Computed values

At the r2SCAN level, SrGaSbO5 (space group C2/c) shows a formation enthalpy of -2.26 eV atom⁻¹.
According to r2SCAN, PtNi3La4 (space group Pmm2) has a formation enthalpy of -0.51 eV atom⁻¹.